Si2S3 (R-3m, No. 166) | LDA (remark: without LO-TO splitting) | highest Γ-point phonon frequency 495 cm^-1
K2MnPO3F4 (P21/c, No. 14) | r2SCAN+U | formation energy -2.79 eV/atom